Simulation summary

1. Sc3Co2Si3 in No. 63, Si-site Zn (next to 3 Co, 5 Sc and 1 Si), 1 in 18: v2-sregTM electronic DOS in a window of about ±0.4 eV centered on the Fermi energy 0.659 states/eV per atom
2. SrCoRuAs2 in No. 119: r²SCAN Sr-site Vzz -3.37 ×10²¹ V/m², EFG asymmetry parameter η at the Sr site 0.00, size of the Sr NMR quadrupolar coupling CQ 24.9 MHz, maximum strontium nuclear quadrupole resonance (NQR) frequency 4.15 MHz, Co-site Vzz -1.10 ×10²¹ V/m², EFG asymmetry parameter η at the Co site 0.00
3. gadolinium gallium garnet (Gd3Ga5O12): r2SCAN and HSE06 total (electronic + ionic) dielectric constant 13 [expt.: static permittivity 12.08 (garnet, single crystal, 298 K)]
4. MoF5 in No. 12: SCAN magnetic moment 0.0 μ_B/atom
5. Li4Sr3Si2N6 in No. 12: r²SCAN upper limit of the phonon spectrum 913 cm-1, highest zone-centre LO frequency 913 cm-1, mean phonon frequency 402 cm-1, Debye temp. (from avg. phonon frequency) 771 K, largest gap in the vibrational density of states (VDOS) 18 cm-1, zero-point vibrational energy 74.7 meV per atom
6. C4H6Cl2CuN2O2 in No. 7: HSE06 max. abs. magnetic moment per Cu atom (within atomic spheres) 0.69 μB
7. BaGa2(P2O7)2 in No. 2, p-type conduction: r2SCAN+SOC (remark: The holes are so heavy that they may hop rather than move in bands, which the calculation assumes) peak relaxation-time-normalized power factor at 300 K 8.4 ×10¹⁰ W/(m K² s), peak relaxation-time-normalized power factor at 600 K 9.6 ×10¹⁰ W/(m K² s), peak relaxation-time-normalized power factor at 900 K 10 ×10¹⁰ W/(m K² s)
8. ZrTiAs in No. 139: r²SCAN ρa(300 K) 15 micro-ohm cm, resistivity ρc at T = 300 K 59 micro-ohm cm